In₃Ga₂AlSb₆ (space group C222, no. 21) | DFT (PBEsol) | unit cell volume (Z = 2) 758.9 Å³
In₂GaP₃ (space group P3m1, no. 156) | r2SCAN meta-GGA | unit cell volume (Z = 1) 143.3 Å³